[r2SCAN] Sr4Pd3Ge (space group Pmm2): unit cell volume (8 atoms) = 227.1 Å³